SbScSe3 (space group R3m) was studied in PET-OMAD-S+D3(BJ) (machine-learned potential), where its volume of the unit cell (hexagonal axes, Z = 3) equals 349.8 Å³.
Pd3PtTa4 (space group Fmm2) was studied in MACE-MPA-0 (machine-learned potential), where its volume of the unit cell (32 atoms) equals 520.9 Å³ and its volume per atom equals 16.28 Å³.
Within PET-OMat-S (machine-learned potential), Al6TiZr (space group P-6m2) is found to have a volume of the unit cell of 133.9 Å³, a number of formula units Z of 1 and a volume per atom of 16.74 Å³.
ordered Mg0.75Zn0.25O (space group P4/mmm) was studied in PET-OMAD-S (machine-learned potential), where its volume of the unit cell (8 atoms) equals 75.76 Å³ and its volume per atom equals 9.470 Å³.
Within r²SCAN, Hf2LiN4Pr (space group Cmcm) is found to have a volume of the unit cell of 389.4 Å³, a number of formula units Z of 4 and a volume per atom of 12.17 Å³.
GeO4Sn (space group Cmmm) was studied in rigid-ion Morse (force field), where its volume of the unit cell equals 127.6 Å³, its number of formula units Z equals 2 and its volume per atom equals 10.64 Å³.
ordered Rb0.5Na0.5Br (space group P4/nmm) was studied in HSE, where its volume of the unit cell (8 atoms) equals 302.1 Å³.
BiFe2O6Ti (space group R3) was studied in GGA-PBEsol (remark: not the ground state), where its volume of the unit cell (hexagonal axes, Z = 3) equals 345.9 Å³ and its volume per atom equals 11.53 Å³.
Within HSE, As4CoRh3S4 (space group R3) is found to have a volume of the unit cell (hexagonal axes) of 560.1 Å³ and a number of formula units Z of 3.
Within GFN1-xTB (tight binding), rock-salt GaP is found to have a volume of the unit cell of 149.0 Å³ and a number of atoms in the cell of 8.
Ba2BrKMnTe4 (space group I4/mcm) was studied in GGA-PBE, where its volume of the unit cell equals 1358 Å³ and its number of atoms in the cell equals 36.
ordered Pb2CdTe0.5Se2.5 (space group C2) was studied in r²SCAN, where its volume of the unit cell (24 atoms) equals 678.7 Å³.
Within r²SCAN, PPd8Zn2 (space group C2/m) is found to have a volume of the unit cell (Z = 2) of 324.6 Å³.
Within optB88-vdW, Ba4Zn (space group I4/m) is found to have a volume of the unit cell of 493.7 Å³, a number of formula units Z of 2 and a volume per atom of 49.37 Å³.
Within HSE, anti-ReO3-type NNa3 is found to have a volume of the unit cell of 104.3 Å³ and a number of formula units Z of 1.
Within GGA-PBEsol, K2ZnS2 (space group Ibam) is found to have a volume of the unit cell of 509.9 Å³ and a number of formula units Z of 4.
Fe3Sn (space group Pm-3m) was studied in PET-OMat-S (machine-learned potential), where its volume of the unit cell equals 54.91 Å³, its number of atoms in the cell equals 4 and its volume per atom equals 13.73 Å³.
Ac2I2Sn (space group R-3m) was studied in rev-vdW-DF2, where its volume of the unit cell (hexagonal axes) equals 652.6 Å³, its number of atoms in the cell equals 15 and its volume per atom equals 43.51 Å³.
NiAg3 (space group Pmm2) was studied in GGA-PBE, where its volume of the unit cell (4 atoms) equals 64.29 Å³.
Li6Sn (space group R-3m) was studied in GGA-PBE, where its volume of the unit cell (hexagonal axes) equals 392.1 Å³ and its number of atoms in the cell equals 21.
Within HSE, BeO5Ti2 (space group Cmcm) is found to have a volume of the unit cell of 327.4 Å³, a number of formula units Z of 4 and a volume per atom of 10.23 Å³.
S4Se2Sn2Ti (space group Cm) was studied in r²SCAN+D3(BJ), where its volume of the unit cell (18 atoms) equals 417.8 Å³.
Al5P3AsSb (space group R3m) was studied in GGA-PBEsol, where its volume of the unit cell (hexagonal axes) equals 674.7 Å³ and its number of atoms in the cell equals 30.
Within HSE, BiKTe2 (space group R-3m) is found to have a volume of the unit cell (hexagonal axes) of 444.5 Å³ and a number of formula units Z of 3.
Within SCAN, cubic BaTiO3 (space group Pm-3m) is found to have a volume of the unit cell (5 atoms) of 63.72 Å³.
Within r²SCAN, BiGe2SbTe5 (space group Cm) is found to have a volume of the unit cell of 589.8 Å³, a number of formula units Z of 2 and a volume per atom of 32.77 Å³.
Within MACE-MPA-0 (machine-learned potential), AgAl5BaNi (space group C2) is found to have a volume of the unit cell of 313.5 Å³ and a number of atoms in the cell of 16.
Within rev-vdW-DF2, O2Se (space group P1) is found to have a volume of the unit cell of 95.51 Å³ and a number of atoms in the cell of 6.
Within r²SCAN, CaLi4Zn (space group Cmmm) is found to have a volume of the unit cell of 262.2 Å³ and a number of formula units Z of 2.
Within r²SCAN, SrMnSbAs (space group I4/mmm) is found to have a volume of the unit cell of 411.4 Å³, a number of atoms in the cell of 16 and a volume per atom of 25.71 Å³.
Within r²SCAN+U, MnNiO3 (space group Pnna) is found to have a volume of the unit cell of 204.0 Å³ and a number of formula units Z of 4.
Within PET-OMat-S+D3(BJ) (machine-learned potential), OsBiSb (space group Pmn21) is found to have a volume of the unit cell of 136.4 Å³ and a number of formula units Z of 2.